DFT results

Calculations on NiAs-type baria (ε_biax = +2% in the (10-10) plane) with DFT-PBEsol yield an average volume per atom of 20.3 Å³ per atom.